Calculated properties

| Formula | Space group | Functional | Remark | E_f [eV per atom] | lab value |
|---|---|---|---|---|---|
| MgAgZn | P-6m2 | RPA@r²SCAN | - | -0.11 | - |
| cubic Co4 Sn1 U1 | F-43m | HSE | doubtful: it includes the strain energy of another functional's geometry | 0.34 | - |
| orthorhombic In1 Ir1 Pd1 Zn1 | Pmmm | r²SCAN | - | -0.35 | - |
| tetragonal Ga1 Pt4 Zn3 | I4/mmm | HSE | doubtful: it includes the strain energy of another functional's geometry | -0.75 | - |
| RhSi | P21/c | r²SCAN | - | -0.82 | RhSi (P213): formation enthalpy -122.17 kJ/mol |
| orthorhombic Ag7 Y2 | Cmcm | r²SCAN | - | -0.22 | - |
| CsLu7S11 | Cmce | BEEF-vdW | - | -2.05 | - |
| tetragonal Cr8 Rh1 | I4/mmm | r²SCAN | - | 0.02 | - |
| cubic Hf3N4 | I-43d | optB88-vdW | - | -1.79 | - |
| triclinic Cu1 O3 Ti1 | P-1 | r²SCAN+U | - | -2.26 | - |
| KLaNb2O7 | Amm2 | r²SCAN+rVV10 | - | -3.12 | - |
| tetragonal B1 Co2 Ga2 La1 | P4/mmm | AM05 | doubtful: it includes the strain energy of another functional's geometry | -0.48 | - |
| triclinic In2 O11 Si4 | P-1 | r²SCAN+rVV10 | - | -2.49 | - |
| hexagonal Fe1 In1 S7 Y3 | P63 | PET-OMat-S (machine-learned potential) | - | -1.43 | - |
| KCeB12 | Fm-3m | r²SCAN | - | -0.40 | - |
| rhombohedral C2 N1 O1 Ti4 | R-3m | r²SCAN | - | -1.72 | - |